First-principles data

compound & space group & functional & remark & result \\
\hline
Fe$_2$(SeO$_3$)$_2$(SeO$_4$) & P-1, #2 & r2SCAN+U & - & density 4.02 g/cm³; energy above competing phases -3 meV/atom \\
Ba$_2$Sn$_3$Sb$_6$ & Pnma, #62 & r2SCAN+rVV10 & - & density 6.11 g/cm³; energy above competing phases -7 meV/atom; cohesive energy 3.40 eV/atom \\
Y$_4$Ni$_3$ZrO$_{14}$ & R-3m, #166 & r2SCAN+U & - & density 5.65 g/cm³; energy above competing phases 72 meV/atom \\
Cd$_5$BeS$_3$Se$_3$ & P3m1, #156 & r²SCAN & - & density 4.959 g/cm³; mean distance to the nearest neighbour 2.472 Å; lattice constant a 4.127 Å; lattice constant c 20.53 Å; mean distance from the Cd site to its 4 nearest neighbours 2.578 Å \\
Sb$_2$AsSe$_2$ & C2/m, #12 & r2SCAN+rVV10 & - & density 5.95 g/cm³; energy above competing phases -4 meV/atom; cohesive energy 3.01 eV/atom \\
CaPbCdO$_2$ICl & Cm, #8 & r²SCAN & - & density 5.634 g/cm³; mean distance to the nearest neighbour 2.415 Å; lattice constant a 12.61 Å; lattice constant b 3.981 Å; lattice constant c 7.639 Å; β of the conventional cell 121.6 ° \\
SiYON glass (27.9 at.% Si, 12.5 at.% Y, 29.8 at.% O and 29.8 at.% N) & - & r2SCAN+rVV10 & a learned potential made the glass & density 3.68 g/cm³ \\
Y3Zr2N4 & P-3m1 & r2SCAN+rVV10 & - & density 6.17 g/cm³; energy above competing phases 44 meV/atom; cohesive energy 6.71 eV/atom; states at Fermi level 0.22 per eV per atom \\
Zn$_4$In$_6$Se$_{13}$ & I-43m, #217 & r²SCAN & - & density 4.66 g/cm³; energy above competing phases 215 meV/atom; cohesive energy 2.86 eV/atom \\
tantalum zirconium silicon barium oxide glass (Ta$_{0.62}$Zr$_{0.27}$Si$_{0.06}$Ba$_{0.05}$O$_{2.26}$) & - & r2SCAN+rVV10 & a learned potential made the glass & density 6.66 g/cm³ \\
Al$_6$ON$_3$ & C2/m, #12 & r²SCAN & - & density 3.06 g/cm³; energy above competing phases 93 meV/atom; cohesive energy 5.31 eV/atom; states at Fermi level 0.14 per eV per atom \\
amorphous Zn48Hf26Sn16Ga10 oxide & - & r2SCAN+rVV10 & a learned potential made the glass & density 6.964 g/cm³; Young's modulus 114.693 GPa; mean coordination of the cations 5.079; mean bond length 2.032 Å; formation energy -2.315 eV/atom \\